Simulation summary

1. hexagonal In<sub>2</sub>SrP<sub>2</sub> (P6<sub>3</sub>/mmc): HSE06 with spin-orbit coupling where it matters, at 300 K density-of-states mass of the electrons in HSE06 0.11 mₑ